Calculated properties

GaNb3N6 (space group P2_1/m)
functional: r²SCAN
magnetic moment: 0.00 μB/formula unit

HfV2Ga4 (space group I4/mmm)
functional: r²SCAN
magnetic moment: 0.00 μB per formula unit

ScNiSn (space group P63/mmc)
functional: r²SCAN
total magnetic moment: 0.00 μB/formula unit

NbMn (space group Cmmm)
functional: LDA
M_tot: 0.42 μB per formula unit